K2PbUCl8 [P2/m] by r2SCAN+U -> volume magnetization μ_0M 0.056 T